Crystal; Symmetry; Theory; Remark; Result
Au3AgZn4; R-3m, rhombohedral; MACE-MPA-0 (machine-learned potential); -; cell volume (hexagonal axes, Z = 3) 387.3 Å³
NaGaSe2; I-42d, tetragonal; PBEsol+D3; doubtful: it relaxed to a cell whose proportions differ from the given one's by over 8%; "unit-cell volume (16 atoms) 389.7 Å³; volume per atom 24.35 Å³"